Simulation summary

We ran HSE06 on a fluorine substitutional on oxygen in Na₂K₄Si₆O₁₅ (space group C2/c) (Wyckoff site 8f, x = 0.14, y = 0.11, z = 0.62) and found that its transition level above valence band (+1/-1) is 5.03 eV and its transition level below conduction band (+1/-1) is 0.96 eV.
We ran r²SCAN+U on Ba2YCoO5 (space group P21/c) and found that its electrons per atom (filled shells, Ba 5p) is 5.9, its band centre from the valence band top (filled shells, Ba 5p) is -11.20 eV, its electrons per atom (filled shells, Y 4d) is 1.3, its band centre from the valence band top (filled shells, Y 4d) is -2.39 eV, its electrons per atom (filled shells, Co 3d) is 6.9 and its band centre from the valence band top (filled shells, Co 3d) is -4.28 eV.
When VWCr2 (space group F-43m) is calculated with r2SCAN, the interband ε2 (0.5 eV) is 52, the interband ε2 (0.75 eV) is 45, the interband ε2 (1 eV) is 26, the interband ε2 (1.25 eV) is 22, the interband ε2 (1.5 eV) is 32 and the interband ε2 (2 eV) is 29.
We ran r2SCAN on Ag₂RhLa₂ (space group C2/m) and found that its volume is 24.8 Å³/atom.
When Te vacancy in Y2O2Te (space group I4/mmm) (in the growth that favours it most) is calculated with r²SCAN with HSE06 band edges (remark: further charges may be stable; Its formation energy is below zero at every Fermi level, so either the crystal takes up this defect in bulk, or a competing phase that would limit it isn't listed), the formation energy with Fermi level at valence band top (charge +2) is -3.25 eV, the formation energy with Fermi level at valence band top (charge +1) is -1.79 eV and the formation energy with Fermi level at valence band top (charge 0) is -0.18 eV.
We ran r2SCAN on AgRh₂Mg₅ (space group Pbam) and found that its interband ε2 (0.5 eV) is 106, its interband ε2 (0.75 eV) is 44, its interband ε2 (1 eV) is 25, its interband ε2 (1.25 eV) is 15, its interband ε2 (1.5 eV) is 11 and its interband ε2 (2 eV) is 13.
When InAg₂Y₆ (space group Immm) is calculated with r2SCAN, the volume is 28.3 Å³/atom.
When NiCN₂ (space group P6₃/mmc) (600 K) is calculated with r2SCAN, the lattice thermal conductivity is 7.7 W/(m K), the isotopically pure lattice thermal conductivity is 7.8 W/(m K), the lattice thermal conductivity in 100 nm grains is 6.2 W/(m K), the lattice thermal diffusivity is 2.2 mm²/s, the isochoric heat capacity is 3.52 MJ/(m³ K) and the heat capacity weighted anharmonic linewidth percent of frequency is 5.7.
We ran r²SCAN+rVV10 on tetragonal TlS (space group I4/mcm) and found that its mean surface energy of the equilibrium shape is 0.39 J/m², its share of the equilibrium shape on its main form of face is 34 %, its flatness of the equilibrium shape is 1, its elongation of the equilibrium shape is 1.64, its sphericity of the equilibrium shape is 0.93 and its formation energy of a 5 nm particle is -0.249 eV per atom.
We ran r²SCAN+U on Ca₂CoB₂O₆ (space group C2/m) and found that its electron effective mass is 46.00 m_e.
We ran r²SCAN with HSE06 band edges on oxygen on the fluorine site in WBaTeO₅F₂ (space group P2₁/c) (4e (0.42, 0.03, 0.6), under optimal growth conditions for forming this defect) and found that its formation energy with Fermi level in mid gap is 0.65 eV.
When AlFe₂Mn₂B₄(121) surface (space group Immm) is calculated with r2SCAN, the work function is 4.83 eV.
When ZrMg₂S₄ (space group P4₁22) is calculated with r2SCAN, the hole mass (in the ab plane) is 1.5 m_e and the hole mass (along c) is 1.5 m_e.
When KGe₅P₇ (space group P2/m) is calculated with an optimally tuned hybrid (PBE-based), the tuned share of exact exchange at short range is 23.7 % and the spread of the Wannier function that it's tuned on is 3.45 Å².
When Ru2TiGe (space group P4/mmm) is calculated with r2SCAN, the colour CIELAB (L*) is 78, the colour CIELAB (a*) is 0.00, the colour CIELAB (b*) is -4 and the colour CIELAB (C*) is 4.
We ran PBEsol on AgCaSbO4 (space group I-4) and found that its lowest optical phonon at the zone centre (negative if imaginary) is 37.89 cm⁻¹.
When C₈H₁₈ClLiN₂O₄ (space group Fdd2) is calculated with r²SCAN+rVV10, the vibrational free energy (50 K) is 225 meV/atom, the vibrational free energy (100 K) is 224 meV/atom, the vibrational free energy (200 K) is 218 meV/atom, the vibrational free energy (298 K) is 208 meV/atom, the vibrational free energy (600 K) is 161 meV/atom and the vibrational free energy (1000 K) is 64 meV/atom.
We ran LDA on Y3PdZn3Si2 (space group P-62m) and found that its density of states within about 0.2 eV of the Fermi level is 0.433 states/eV per atom.
When ZrBaSe₂ (space group P6₃/mmc) is calculated with r2SCAN, the computed band gap is 0.00 eV.
When Pd₅S₂ (space group C2/c) is calculated with r2SCAN, the shear modulus is 26 GPa and the Young's modulus is 73 GPa.
When Co2Pt3 (space group I4/mmm) is calculated with r2SCAN, the largest atomic moment is 2.24 μB, the magnetisation is 0.89 T, the size of the spin polarisation at Fermi level is 53 % and the lead of parallel spins over the best other order is 15 meV per magnetic atom.
When Zr2V3Cr (space group R-3m) is calculated with PBEsol, the formation energy is 0.00 eV/atom.
We ran r2SCAN on the 193Ir Mössbauer spectrum of Ni2IrCu (space group Cmmm) and found that its isomer shift against Ir metal (Ir) is 1.05 mm/s.
We ran r2SCAN on KC₂N₃ (space group P2₁/c) and found that its hole mass (along a) is 6.4 m_e.